Calculated properties

optB88-vdW predicts that Ba2Bi2O2S3 (space group C2/m) has a cell volume V of 462.4 Å³ and a number of atoms in the cell of 18.

HSE06 gives In3AlO6 (space group R-3, no. 148) a cell volume V (hexagonal axes) of 706.2 Å³, a number of formula units Z of 6 and a volume per atom of 11.77 Å³.

PET-OMAD-S (machine-learned potential) gives Cs4ZnCdSb2H2 (space group Pm, no. 6) a cell volume V of 358.6 Å³ and a number of atoms in the cell of 10.

PBE predicts that rosiaite-type calcium metaantimonate has a cell volume V of 125.2 Å³ and a number of atoms in the cell of 9.